Computed values

RhCo<sub>2</sub>Fe (Pnma) by r²SCAN (remark: doubtful: it includes the strain energy of another functional's geometry) => energy relative to the I-4m2 structure 52.55 meV/atom